GeSi5C6 (P3m1) by GFN1-xTB (tight binding) => volume of the conventional unit cell 137.2 Å³, number of atoms in the cell 12, volume per atom 11.43 Å³
Li$_{2}$TaNbO$_{6}$ (No. 146) by DFT (PBE) => volume of the unit cell (hexagonal axes) 345.0 Å³, number of formula units Z 3
Sn$_{2}$Se$_{3}$ (No. 164) by r2SCAN+rVV10 => volume of the unit cell (Z = 1) 130.7 Å³, volume per atom 26.13 Å³
ordered Y$_{3}$Sc$_{0.5}$In$_{0.5}$N$_{4}$ (No. 10) by PET-MAD-S 1.6 (machine-learned potential) => volume of the unit cell (16 atoms) 224.5 Å³
SnTe (No. 62) by r2SCAN+rVV10 => cell volume V 257.7 Å³, number of atoms in the cell 8
U4SbPN4 (Cmmm) by DFT (PBEsol) => unit cell volume (20 atoms) 333.7 Å³
Ag$_{2}$HgSiTe$_{4}$ (No. 121) by DFT (LDA) => cell volume (Z = 2) 476.5 Å³
K$_{2}$Mg$_{2}$Si$_{2}$O$_{7}$ (No. 162) by SevenNet-0+D3(BJ) (machine-learned potential) => unit-cell volume 148.5 Å³, number of formula units Z 1, volume per atom 11.43 Å³
Sr$_{4}$Bi$_{2}$O (No. 107) by optB88-vdW => cell volume V (14 atoms) 453.5 Å³
zinc-blende CuCl by PET-OMat-S+D3(BJ) (machine-learned potential) => unit cell volume (Z = 4) 150.5 Å³
BiSc$_{3}$S$_{6}$ (No. 11) by DFT (r2SCAN) => volume of the conventional unit cell (Z = 2) 420.0 Å³
RbLiHgTe (No. 216) by rMS-RPBEl => conventional cell volume 553.8 Å³, number of atoms in the cell 16